We ran DFT (r2SCAN) on CuBO2 (I-42d) and found that its NN B–O separation is 1.49 angstrom and its NN Cu–O separation is 2.11 angstrom.
We ran DFT (r2SCAN) on SrMgSi (Pnma) and found that its NN Mg–Si separation is 2.79 angstrom and its NN Sr–Si separation is 3.24 angstrom.
When SrMg2Au4Zn (R-3m) is calculated with DFT (r2SCAN), the NN Au–Zn separation is 2.65 angstrom, the NN Mg–Au separation is 2.73 angstrom and the NN Sr–Au separation is 3.28 angstrom.
When Hf2NbC3 (Immm) is calculated with DFT (r2SCAN), the NN Nb–C separation is 2.27 angstrom and the NN Hf–C separation is 2.29 angstrom.
We ran r²SCAN+rVV10 on C32H22CuF2N6S4 (C2/m) and found that its NN C–H separation is 1.08 angstrom, its NN C–N separation is 1.16 angstrom, its NN C–F separation is 1.35 angstrom, its shortest C–C distance is 1.38 angstrom, its NN C–S separation is 1.73 angstrom and its NN Cu–S separation is 2.27 angstrom.
We ran DFT (r2SCAN) on Ba2YRuO6 (Fm-3m) and found that its NN Ru–O separation is 1.96 angstrom, its NN Y–O separation is 2.22 angstrom and its NN Ba–O separation is 2.96 angstrom.
When SrIrO3 (C2/c) is calculated with DFT (r2SCAN), the NN Ir–O separation is 2.02 angstrom and the NN Sr–O separation is 2.42 angstrom.
We ran DFT (r2SCAN) on Ta4Rh5 (I4/mmm) and found that its NN Ta–Rh separation is 2.64 angstrom.